(100)-oriented Ir3 Mo1 Ti4 surface (I4/mmm), t_film = 6.6 Å
functional: DFT-r2SCAN
surface energy: 2.5 J/m2